Formula; Space group; Theory; Result
trigonal BaYbP2O6; P312; r2SCAN+rVV10; "cell volume V (Z = 1) 159.3 Å³; volume per atom 15.93 Å³"
trigonal ScAlN2; P3m1; LDA; "cell volume V 47.95 Å³; number of formula units Z 1"
monoclinic Na2Li2SnO4; C2/m; r2SCAN; "cell volume V 211.9 Å³; number of atoms in the cell 18; volume per atom 11.77 Å³"
tetragonal HfCo2Si2; I4/mmm; PBE; "cell volume V 133.5 Å³; number of atoms in the cell 10; volume per atom 13.35 Å³"
tetragonal lanthanum dicarbide; I4/mmm; RPBE; cell volume V (6 atoms) 105.3 Å³
orthorhombic IrRh; Pmmn; r2SCAN; "cell volume V 55.79 Å³; number of formula units Z 2"
orthorhombic Al4As2Se3; Imm2; r2SCAN+rVV10; "cell volume V 431.6 Å³; number of formula units Z 2; volume per atom 23.98 Å³"
CaYPdAu; Amm2; r2SCAN; "cell volume V (8 atoms) 188.1 Å³; volume per atom 23.51 Å³"
orthorhombic Ga2Al2N3As; Cmm2; r2SCAN; "cell volume V 214.2 Å³; number of atoms in the cell 16"
monoclinic Ge3Sn2Se2Te3; C2/m; LDA; "cell volume V 512.0 Å³; number of atoms in the cell 20"
rhombohedral BiAlO3; R3c; r2SCAN+rVV10; "cell volume V (hexagonal axes) 329.4 Å³; number of atoms in the cell 30"
monoclinic Zr2Se3S; Cm; LDA; "cell volume V 273.5 Å³; number of formula units Z 2"